r²SCAN predicts that Fe2GeV (space group Fm-3m) has a crystallographic density Dx of 8.22 g/cc, a formation energy with respect to competing phases of 57 meV atom⁻¹, an energy of cohesion of 4.61 eV atom⁻¹ and an electronic density of states at the Fermi level N(EF) of 0.34 per eV per atom. r²SCAN+rVV10 gives Zr4P3 (space group R-3m) a crystallographic density Dx of 5.58 g/cc, a formation energy with respect to competing phases of 151 meV atom⁻¹, an energy of cohesion of 6.24 eV atom⁻¹ and an electronic density of states at the Fermi level N(EF) of 0.44 per eV per atom. r²SCAN predicts that F6LaSc (space group R-3m) has a formation energy of -4.3 eV atom⁻¹. r²SCAN, averaged at 300 K predicts that kyanite-type Al2GeO5 has an average effective mass of holes of 2.88 m_e. LDA gives Li4Cl3F (space group Pm-3m) a harmonic mean of the directional hole effective masses of 1.396 m_e. r²SCAN predicts that InSi2Y2 (space group P4/mbm) has a formation energy of -0.7 eV atom⁻¹. r²SCAN gives sodium fluoborate (space group Pnma) a formation energy of -3.2 eV atom⁻¹. When NaBF4 (Cmcm) is measured, the formation enthalpy is -1843.5 kJ/mol (298 K). PBEsol gives BeCdSeTe (space group P3m1) an atomic volume of 25 A^3/atom.